According to MACE-MPA-0 (machine-learned potential), tetragonal Ni3InAl2 in P4/mmm, No. 123 has a volume of 13 Å³/atom.

According to DD-PBE0, triclinic C16H8N2 in P-1, No. 2 has a computed band gap of 3.2 eV.

At the r²SCAN level, CsCd2 in Imma shows a field gradient Vzz (Cs) of -2.20 ×10²¹ V/m², a field gradient's asymmetry (Cs) of 0.25, a quadrupole coupling size (Cs) of 0.183 MHz, a highest NQR line (Cs) of 0.039 MHz, a field gradient Vzz (Cd) of 6.43 ×10²¹ V/m² and a field gradient's asymmetry (Cd) of 0.48.

At the HSE06 level, orthorhombic AgNb3O8 in Ibam, No. 72 shows a computed least direct gap of 3.04 eV and a computed band gap with spin-orbit coupling of 3.00 eV.

At the r2SCAN+rVV10 level, La4SiTeSe2 in P2/m shows a mean Bader basin volume (La) of 23.9 Å³, a mean Bader basin volume (Si) of 36.7 Å³, a mean Bader basin volume (Te) of 40.4 Å³ and a mean Bader basin volume (Se) of 34.5 Å³.

At the r2SCAN+U level, monoclinic Sr2ScMoO6 in P2_1/c, No. 14 shows a volume of 13 Å³/atom.

According to HSE06 + spin-orbit coupling, orthorhombic Ba3ThSe7 in Imm2, No. 44 has a undoped carriers of each sign (900 K) of 5.5e+15 per cm³.

According to r²SCAN, Sc6MgTe2 in P-62m has an interband ε2 (0.5 eV) of 49, an interband ε2 (0.75 eV) of 29, an interband ε2 (1 eV) of 27, an interband ε2 (1.25 eV) of 22, an interband ε2 (1.5 eV) of 22 and an interband ε2 (2 eV) of 12.